As<sub>2</sub>O<sub>2</sub>SeSr<sub>2</sub>Te<sub>2</sub> (C2/m) by r²SCAN (remark: doubtful: the cell and its end members may not have kept one structure) -> mixing energy relative to Sr<sub>2</sub>As<sub>2</sub>O<sub>2</sub>Te<sub>3</sub> and Sr<sub>2</sub>As<sub>2</sub>O<sub>2</sub>Se<sub>3</sub> in the C2/m structure -6.454 meV/atom